Calculated properties

Task: estimate the r2SCAN result for the Pd-Pt-In compound Pd$_2$Pt$_6$In [C2/m, #12].
Answer: energy above hull 46 meV/atom, cohesive energy 5.15 eV/atom, states at Fermi level 1.16 per eV per atom, unenhanced Sommerfeld coefficient 24.57 mJ/(mol K²), density 17.74 g/cm³ and formation energy with spin-orbit coupling -0.177 eV/atom

Task: estimate the r2SCAN result for CaSc3Fe [Pm-3m].
Answer: energy above hull 179 meV/atom, cohesive energy 3.64 eV/atom, states at Fermi level 0.74 per eV per atom, unenhanced Sommerfeld coefficient 8.70 mJ/(mol K²) and density 3.06 g/cm³

Q: What does r2SCAN give for rhombohedral Ca2Pd6ZnB [R-3m]?
A: The energy above hull is 91 meV/atom, the cohesive energy is 4.23 eV/atom, the states at Fermi level is 0.27 per eV per atom, the unenhanced Sommerfeld coefficient is 6.3 mJ/(mol K²) and the density is 7.48 g/cm³.

Q: What does r2SCAN give for the Mn-Ni-Ga compound MnNi$_4$Ga [C2/m, #12]?
A: The energy above hull is 79 meV/atom, the cohesive energy is 4.33 eV/atom, the states at Fermi level is 0.67 per eV per atom, the unenhanced Sommerfeld coefficient is 9.48 mJ/(mol K²) and the density is 8.76 g/cm³.